Simulation summary

At the HSE06 level, GaCrF6 in R-3 (temperature: 300) shows a relative contribution of four-phonon processes to the scattering of heat-carrying modes at 300 K, from the Boltzmann transport equation with HSE06 of 9.9 % and a κ-weighted median phonon MFP (HSE06, BTE, 300 K) of 17.9 nm. According to HSE06, MgMnS2 in P-4m2 (temperature: 300) has a relative contribution of four-phonon processes to the scattering of heat-carrying modes at 300 K, from the Boltzmann transport equation with HSE06 of 12.0 % and a κ-weighted median phonon MFP (HSE06, BTE, 300 K) of 79.9 nm. According to HSE06, α-Li4Zn(PO4)2 (temperature: 300) has a relative contribution of four-phonon processes to the scattering of heat-carrying modes at 300 K, from the Boltzmann transport equation with HSE06 of 7.0 % and a κ-weighted median phonon MFP (HSE06, BTE, 300 K) of 78.2 nm. According to HSE06, SrSb in P-62m (temperature: 300) has a relative contribution of four-phonon processes to the scattering of heat-carrying modes at 300 K, from the Boltzmann transport equation with HSE06 of 6.9 % and a κ-weighted median phonon MFP (HSE06, BTE, 300 K) of 28.5 nm.